{"compound": "L-Mg₂NF(110) surface", "system": "film 8.9 angstroms in thickness", "method": "HSE06 hybrid DFT", "theoretical E_gap [eV]": 1.94}